Simulation summary

With r2SCAN+rVV10, we obtain for lithium azide (C2/m) a unit cell volume (8 atoms) of 83.28 Å³.